With r²SCAN, we obtain for Mn2FeB4 [Pmmm] a B0 of 233 GPa. With GGA-PBEsol, we obtain for PbSi2CGe2 [P3m1] a B0 of 80 GPa.